compound & symmetry & functional & conventional cell volume (12 atoms) [Å³] \\
\hline
K$_{3}$ScSb$_{2}$O$_{6}$ & P$\bar{3}$m1 & r2SCAN & 210.0 \\